Calculated properties

Compound & Space group & Method & Remark & Curie Weiss temperature [K] & experimental value \\
\hline
PbIrCl6 & #2 & r²SCAN+rVV10 & - & 28 & - \\
LiMn4O8 & #19 & r²SCAN+U & - & 32 & - \\
Na3Cr3GeO8 & #166 & r²SCAN+U & - & -135 & - \\
Na3NiSc2O6 & #12 & r²SCAN+U & - & -1.5 & - \\
Ti3Ta & #25 & r2SCAN & - & -41 & - \\
La3Co2In4 & #174 & r2SCAN & With all its spins parallel, the crystal lies 83 meV per spin above this order in r2SCAN, which is far more than in the model. So its spins don't follow the model, and none of these values can be relied on & 87 & - \\
C12H10MnN2O6 & #15 & r²SCAN+rVV10 & - & -4.5 & - \\
Cu2CoSiO5 & C2/m & r²SCAN+U & - & -24 & - \\
CoTiWO6 & P-31c & r²SCAN+U & - & -30 & - \\
Ba6Ca2Ru3TaO18 & #156 & r2SCAN & - & -283 & - \\
LaFeGeSi & P21/m & r2SCAN & - & -669 & - \\
Li2Mn3Cl8 & #64 & r²SCAN+U & - & 1.8 & - \\
barium gadolinium fluoride (BaGdF5) & #15 & r2SCAN & - & -0.22 & - \\
Cs3Gd(PO4)2 & P21 & r2SCAN & - & -0.26 & - \\
MgMn3F8 & #221 & r²SCAN+U & - & -21 & - \\
Cr2RhIr & Cmmm & r2SCAN & - & -943 & - \\
Ba3OsN3 & #176 & r2SCAN & With all its spins parallel, the crystal lies 52 meV per spin above this order in r2SCAN, which is far more than in the model. So its spins don't follow the model, and none of these values can be relied on & -177 & - \\
NaNi(SO4)F·2H2O & #11 & r²SCAN+U & - & -34 & - \\
Ba4GdCo3O12 & Cm & r²SCAN+U & - & -21 & - \\
Mn2Sb2O7 & P3121 & r²SCAN+U & - & -34 & Mn2Sb2O7 (pyrochlore, Fd-3m): Curie-Weiss temperature -33 K \\
Cs2TcF6 & #164 & r2SCAN & - & -2.5 & - \\
Sr3Ta2VO9 & #164 & r2SCAN & - & -445 & - \\
NaTl2MoCl6 & R-3m & r²SCAN+U+rVV10 & - & -15 & - \\
Bi3RuO7 & #20 & r2SCAN & - & -473 & - \\